First-principles data

AlBN2 in R3m (-3% biaxial strain in the (11-20) plane, other dimensions held) was studied in PBEsol, where its E_strain equals 32.80 meV/atom and its average in-plane stress (tensile positive) equals -22.64 GPa.
Within PBEsol, orthorhombic GeSi3 in Fmm2 (+2% strain along [100], no Poisson relaxation) is found to have an E_strain of 4.596 meV/atom and a stress along the uniaxial loading direction (positive for tension) of 3.250 GPa.
Within optB88-vdW, tetragonal Si3Sn in P-4m2 (under biaxial strain of -0.75% in the (001) plane) is found to have an E_strain of 1.083 meV/atom and an average in-plane stress (tensile positive) of -0.944 GPa.
Ba2BiTaO6 in C2/m (-1% biaxial strain in the (100) plane) was studied in PET-OMAD-S (machine-learned potential), where its E_strain equals 2.760 meV/atom and its average in-plane stress (tensile positive) equals -2.849 GPa.
Within AM05, cubic BAs in F-43m (+2.4% biaxial strain in the (110) plane) is found to have an E_strain of 16.60 meV/atom and an average in-plane stress (tensile positive) of 7.869 GPa.
Within PET-OMAD-S (machine-learned potential), elpasolite Cl6Cs2LaLi (sheared by +2.25% between the [001] and [110] axes) is found to have an E_strain of -1.579 meV/atom and a shear stress component of -0.090 GPa.
tetragonal Pb2S3Sn in I4/mmm (under uniaxial strain of -0.75% in the [001] direction) was studied in AM05+SOC, where its E_strain equals 0.655 meV/atom and its stress along the uniaxial loading direction (positive for tension) equals -1.110 GPa.
Within EAM (force field), rhombohedral MoW4 in R-3m ((0001) plane strained biaxially by +2%, remaining dimensions unchanged) is found to have an E_strain of 26.00 meV/atom and an average in-plane stress (tensile positive) of 12.50 GPa.
alpha-Sn ((001) plane strained biaxially by +4.5%, remaining dimensions unchanged) was studied in GFN1-xTB (tight binding), where its E_strain equals 50.22 meV/atom and its average in-plane stress (tensile positive) equals 4.758 GPa.
Within SevenNet-l3i5 (machine-learned potential), monoclinic Ir3O8Ti in C2/m (+3.6% strain along [010], no Poisson relaxation) is found to have an E_strain of 19.60 meV/atom and a stress along the uniaxial loading direction (positive for tension) of 15.92 GPa.
AlYO3 in P3m1 (+2% biaxial strain in the (0001) plane) was studied in PBEsol, where its E_strain equals 8.159 meV/atom and its average in-plane stress (tensile positive) equals 5.390 GPa.
Within LDA, cubic F2Sr (under biaxial strain of -0.8% in the (001) plane) is found to have an E_strain of 0.940 meV/atom and an average in-plane stress (tensile positive) of -1.220 GPa.
orthorhombic MoTi in Cmmm (sheared by +3.38% between the [100] and [010] axes) was studied in PET-OMAD-S (machine-learned potential), where its E_strain equals 1.781 meV/atom and its shear stress component equals 1.135 GPa.
rhombohedral AlAsBN in R3m ((10-10) plane strained biaxially by +2.4%, remaining dimensions unchanged) was studied in PET-OMAD-S (machine-learned potential), where its E_strain equals 15.74 meV/atom and its average in-plane stress (tensile positive) equals 8.056 GPa.
Within MEAM (force field), hexagonal LiMg in P-6m2 (under biaxial strain of -1.5% in the (10-10) plane) is found to have an E_strain of 0.836 meV/atom and an average in-plane stress (tensile positive) of -0.461 GPa.
cubic C in Fd-3m (under biaxial strain of +0.8% in the (001) plane) was studied in AIREBO (force field), where its E_strain equals 2.654 meV/atom and its average in-plane stress (tensile positive) equals 9.260 GPa.
Within PBEsol, half-Heusler ScNiSb in F-43m (+1.5% biaxial strain in the (001) plane) is found to have an E_strain of 5.845 meV/atom and an average in-plane stress (tensile positive) of 3.430 GPa.
Within MACE-MPA-0 (machine-learned potential), a freestanding sheet of OPb (uniaxial strain of +6% in the sheet plane, transverse to the shortest primitive vector, no Poisson relaxation) is found to have an E_strain of 9.568 meV/atom and a uniaxial stress as force per unit width (positive for tension) of 1.130 N/m.
Within EAM (force field), Ti2Ag in I4/mmm (+3% biaxial strain in the (001) plane) is found to have an E_strain of 6.515 meV/atom and an average in-plane stress (tensile positive) of 1.706 GPa.
Within PBEsol, hexagonal Cl3La in P63/m (under biaxial strain of -3% in the (0001) plane) is found to have an E_strain of 7.457 meV/atom and an average in-plane stress (tensile positive) of -1.470 GPa.
Within PBE+D3(BJ), zinc-blende BP in F-43m (under uniaxial strain of -0.75% in the [111] direction) is found to have an E_strain of 0.895 meV/atom and a stress along the uniaxial loading direction (positive for tension) of -3.215 GPa.
hexagonal BN in P-6m2 ((0001) plane strained biaxially by -3%, remaining dimensions unchanged) was studied in rev-vdW-DF2, where its E_strain equals 58.81 meV/atom and its average in-plane stress (tensile positive) equals -37.61 GPa.
HfZrNbN3 in I4mm (+1.6% biaxial strain in the (001) plane) was studied in PET-MAD-S 1.6 (machine-learned potential), where its E_strain equals 10.19 meV/atom and its average in-plane stress (tensile positive) equals 8.409 GPa.
rhombohedral MgSe2Zn in R-3m (under uniaxial strain of -3.6% in the [0001] direction) was studied in MACE-MPA-0 (machine-learned potential), where its E_strain equals 8.076 meV/atom and its stress along the uniaxial loading direction (positive for tension) equals -3.522 GPa.